DFT results

[r2SCAN] Cs2RbF3 (Immm): minimum Rb–F interatomic distance = 2.84 angstrom, minimum Cs–F interatomic distance = 2.95 angstrom
[r2SCAN] B4 Fe1 W1 (P6̄m2): Fermi-level density of states = 0.22 per eV per atom
[r2SCAN] Al1 In1 Sc2 (Pmmm): magnitude of C_Q(In) = 233 MHz, frequency of the uppermost In NQR line = 38.4 MHz, V_zz at the Al nucleus = -2.62 ×10²¹ V/m², (V_xx − V_yy)/V_zz at the Al site = 0.28, magnitude of C_Q(Al) = 9.29 MHz, frequency of the uppermost Al NQR line = 2.74 MHz
[r²SCAN+rVV10] C₈H₂₀NiO₈ (P1̄): C45 = 20.2 GPa, C46 = 16.2 GPa, C56 = 15.3 GPa
[PBEsol] Ti2Ru2CN (Imm2): lowest zone-centre optic mode frequency (negative when imaginary) = 72.06 cm⁻¹, EPC constant λ = 0.986, electron MFP at 300 K = 1.765 nm
[r²SCAN+rVV10 shifted to the HSE06 gap] AlC₃NH₈Cl₂ (P1̄): refractive index at 46° from [001] at a wavelength of 589 nm = 1.59, refractive index at 589 nm in a direction 27° from the b axis = 1.62, refractive index at 589 nm in a direction 23° from the a axis = 1.65
[r2SCAN] Ag2 Mg10 Y1 (010) (Fmmm), top layer 2 Ag, then 2 Mg and, on the other side, top layer 2 Mg, then 2 Mg and YMg₂: average surface energy = 0.97 J m⁻², mean direction-averaged surface stress (tensile positive) = -0.1 N/m
[r²SCAN+rVV10] C₂H₈CdCl₂N₄S₂ (Pmn2₁): E above hull = 72 meV per atom, cohesive energy of the solid = 3.80 eV per atom, ρ_calc = 2.37 g/cm^3